DFT results

Crystal  Symmetry  Theory  Result
Ga1 Ni2 Pd1  #123  r2SCAN  unit-cell volume (4 atoms) 49.41 Å³; volume per atom 12.35 Å³
Cu2 S2 Te1 Ti1  #164  r2SCAN  unit-cell volume (Z = 2) 232.2 Å³; volume per atom 19.35 Å³
Be1 Cd2 S1 Se2  #156  r2SCAN  volume of the unit cell 141.9 Å³; number of formula units Z 1
O6 Pb1 Sr2 Ti1  #14  r2SCAN  volume of the unit cell 265.2 Å³; number of formula units Z 2; volume per atom 13.26 Å³
Ag2 Li1 Nb1 Se4  #111  PBE0  cell volume V (8 atoms) 245.1 Å³; volume per atom 30.63 Å³
Li2HfWS6  R3  PET-MAD-S 1.6 (machine-learned potential)  cell volume (hexagonal axes) 577.5 Å³; number of formula units Z 3
LaPd6As  P4/mmm  PBEsol  conventional cell volume (Z = 1) 130.9 Å³; volume per atom 16.37 Å³
H4 K2 Pt1  #123  PBE0  cell volume V 127.5 Å³; number of formula units Z 1
Ge5 P16 Si7  #1  N12  unit cell volume 567.7 Å³; number of formula units Z 1
Ge1 La24 O60 Ti11  #6  r2SCAN  cell volume 1484 Å³; number of atoms in the cell 96
Tl2FeSbF6  P21/m  r2SCAN+U+rVV10  unit-cell volume (Z = 2) 346.2 Å³; volume per atom 17.31 Å³
C11H15BO3  #2  r2SCAN+rVV10  cell volume V (60 atoms) 493.2 Å³
Bi2 Cs4 K1 Rb1  #187  r2SCAN  conventional cell volume 439.4 Å³; number of formula units Z 1
Al1 La4 S3  #221  PBEsol  unit cell volume (8 atoms) 207.9 Å³
Ca6As2Cl3Br3  P4mm  PET-OMAD-S (machine-learned potential)  volume of the conventional unit cell 385.0 Å³; number of formula units Z 1
ScAlN2  P-3m1  PBE  volume of the conventional unit cell 120.0 Å³; number of atoms in the cell 12; volume per atom 10.00 Å³
Ag4 S1 Se3 Te4 Y4  #6  HSE06  unit-cell volume 430.4 Å³; number of formula units Z 1; volume per atom 26.90 Å³
Ag1 Ca1 Pd2 Pt2  #44  r2SCAN  unit cell volume (Z = 2) 212.5 Å³
BaPb3Fe2Nb2O12  P42nm  r2SCAN  cell volume (Z = 2) 542.0 Å³
Fe1 N6 Ta3  #1  r2SCAN  unit-cell volume 989.6 Å³; number of formula units Z 8
TaNi2Si2  Fmmm  PET-OMat-S (machine-learned potential)  conventional cell volume 257.7 Å³; number of atoms in the cell 20; volume per atom 12.88 Å³
As2 S1 Sc6  #12  r2SCAN  volume of the conventional unit cell 366.3 Å³; number of formula units Z 2; volume per atom 20.35 Å³
Hg2 La1 Tl1  #225  PBEsol  unit cell volume (16 atoms) 409.6 Å³
Mg2RuH6  Fm-3m  r2SCAN+D3(BJ)  unit cell volume (Z = 4) 282.1 Å³